First-principles data

Crystal  Space group  System  lab value  Theory  Remark  Result
PdTe5 (palladium telluride)  P2/m, #10  -  -  r2SCAN+rVV10  -  energy above the convex hull 29 meV per atom; cohesive energy per atom 2.97 eV atom⁻¹; D(E_F) 0.38 per eV per atom; bare linear specific-heat coefficient γ_b 5.34 mJ/(mol K²); mass per unit volume 7.19 g/cm3; formation energy per atom including spin-orbit coupling -0.142 eV atom⁻¹
Ca3LuTi4O12  Pm  -  -  r2SCAN+U  -  energy above the convex hull 2 meV per atom; D(E_F) 0.16 per eV per atom; bare linear specific-heat coefficient γ_b 7.6 mJ/(mol K²); mass per unit volume 5.05 g/cm3
intermetallic LaMg3Rh8  R3m, #160  -  -  r²SCAN  -  energy above the convex hull 75 meV per atom; cohesive energy per atom 4.74 eV atom⁻¹; D(E_F) 0.83 per eV per atom; bare linear specific-heat coefficient γ_b 23.4 mJ/(mol K²); mass per unit volume 8.56 g/cm3
HfFeNiSi2 (hafnium iron nickel silicide)  I-4m2, #119  uniaxially strained by -2.4% along [001]  -  PBEsol+DMFT  -  electronic specific heat coefficient 12.620 mJ/(mol K²)
Nb  Fddd, #70  -  Nb (Im-3m): cohesive energy = 7.47 eV per atom (0 K), density = 8.57 g/cm³ (at STP); Nb (bcc, Im-3m): Sommerfeld coefficient = 7.79 mJ/(mol K²)  r²SCAN  -  energy above the convex hull 142 meV per atom; cohesive energy per atom 6.29 eV atom⁻¹; D(E_F) 1.08 per eV per atom; bare linear specific-heat coefficient γ_b 2.54 mJ/(mol K²); mass per unit volume 8.41 g/cm3
La3Ir3O11 (lanthanum iridium oxide)  Pn-3, #201  -  -  r²SCAN  -  phonon entropy at 50 K 29 J/(mol K); phonon entropy at 100 K 97 J/(mol K); phonon entropy at 200 K 238 J/(mol K); phonon entropy at 298 K 357 J/(mol K); phonon entropy at 600 K 617 J/(mol K); phonon entropy at 1000 K 824 J/(mol K)
Ni3Sn with 2 of 6 Sn atoms replaced by In  -  -  -  r²SCAN  -  volumetric change from elements to compound -14.47 %; formation energy -0.1271 eV/atom; energy above the convex hull of competing phases 0.0208 eV/atom
intermetallic ZrTiAg  -  slab model of the (100) surface, roughly 9 angstroms thick  -  PBEsol+DMFT  -  electronic specific heat coefficient 9.627 mJ/(mol K²)
LaCoNiAs2  I-4m2  (100) surface, 4.1 Å film  -  PBEsol+DMFT  -  electronic specific heat coefficient 14.850 mJ/(mol K²)
intermetallic CoPd12Zn3  P4/mmm, #123  -  -  r²SCAN  -  energy above the convex hull 43 meV per atom; cohesive energy per atom 3.88 eV atom⁻¹; D(E_F) 0.98 per eV per atom; bare linear specific-heat coefficient γ_b 37.1 mJ/(mol K²); mass per unit volume 11.01 g/cm3
Fe3AuN (iron gold nitride)  Pm-3m, #221  -  -  r²SCAN  -  energy above the convex hull 0.0 meV per atom; cohesive energy per atom 4.53 eV atom⁻¹; D(E_F) 0.48 per eV per atom; bare linear specific-heat coefficient γ_b 5.65 mJ/(mol K²); mass per unit volume 10.75 g/cm3; formation energy per atom including spin-orbit coupling -0.094 eV atom⁻¹
Fe2VSe4 (iron vanadium selenide)  C2/m, #12  -  -  r²SCAN  -  energy above the convex hull 79 meV per atom; cohesive energy per atom 4.00 eV atom⁻¹; D(E_F) 0.28 per eV per atom; bare linear specific-heat coefficient γ_b 4.69 mJ/(mol K²); mass per unit volume 5.53 g/cm3
TiSnS3  Pnma  -  -  r2SCAN+rVV10  -  heat capacity at constant volume (50 K) 32.0 J/(mol K); heat capacity at constant volume (100 K) 67.5 J/(mol K); heat capacity at constant volume (200 K) 103.0 J/(mol K); heat capacity at constant volume (298 K) 114.0 J/(mol K); heat capacity at constant volume (600 K) 122.0 J/(mol K); heat capacity at constant volume (1000 K) 123.5 J/(mol K)
intermetallic Co2AuSn  P4/mmm, #123  -  -  PBEsol+DMFT  -  electronic specific heat coefficient 35.688 mJ/(mol K²)
intermetallic Y2Pd2In  -  slab model of the (100) surface, thickness ≈ 8 Å, Pt substituted for the outermost Pd  -  PBEsol+DMFT  -  electronic specific heat coefficient 6.590 mJ/(mol K²)
intermetallic Ru4Al3Sn  Im-3m, #229  -  -  GGA-PBEsol  -  mean linear thermal expansivity at 300 K 8.252 ppm/°C; mode-averaged Grüneisen parameter at T = 300 K 1.973; C_p at 300 K 187.44 J/(mol K); S_298.15 218.08 J/(mol K)
intermetallic Zr6CrAl2  P-62m, #189  -  -  r²SCAN  -  energy above the convex hull 80 meV per atom; cohesive energy per atom 5.17 eV atom⁻¹; D(E_F) 0.84 per eV per atom; bare linear specific-heat coefficient γ_b 17.91 mJ/(mol K²); mass per unit volume 5.75 g/cm3
intermetallic VNi9Sn2  P4/mmm, #123  -  -  r²SCAN  -  energy above the convex hull 6 meV per atom; cohesive energy per atom 4.58 eV atom⁻¹; D(E_F) 0.39 per eV per atom; bare linear specific-heat coefficient γ_b 11.0 mJ/(mol K²); mass per unit volume 9.44 g/cm3; formation energy per atom including spin-orbit coupling -0.158 eV atom⁻¹
TiIrGe  P-62m  -  -  PBEsol+DMFT  -  electronic specific heat coefficient 7.974 mJ/(mol K²)
Zr2TiSe4 (zirconium titanium selenide)  C2/m, #12  -  -  r²SCAN  -  energy above the convex hull 21 meV per atom; cohesive energy per atom 5.23 eV atom⁻¹; D(E_F) 0.38 per eV per atom; bare linear specific-heat coefficient γ_b 6.23 mJ/(mol K²); mass per unit volume 5.88 g/cm3
intermetallic Ti2Al  P63/mmc, #194  -  -  PET-OMAD-S (machine-learned potential)  -  lowest zone-centre optic mode frequency (negative when imaginary) 98.25 cm⁻¹; mean linear thermal expansivity at 300 K 9.561 ppm/°C; mode-averaged Grüneisen parameter at T = 300 K 1.313; C_p at 300 K 68.07 J/(mol K); S_298.15 79.02 J/(mol K)
breithauptite (NiSb)  P63/mmc, #194  -  heat capacity = 49.7 J/(mol K) (B8, 298 K)  r2SCAN, quasi-harmonic to first order, at constant pressure, with the electrons' part, if any  -  C_P (r²SCAN, T = 300 K) 49.4 J/(mol K)
mitrofanovite Pt3Te4  -  -  -  r2SCAN+rVV10, harmonic, at constant volume  -  harmonic heat capacity C_V at 298 K (r2SCAN) 168.7 J/(mol K)
a-C59H41 (1.718 g/cc)  -  -  -  r2SCAN+rVV10  a learned potential made the glass  phonon contribution to the entropy at 300 K 0.692 k_B per atom; ZPVE 224 meV per atom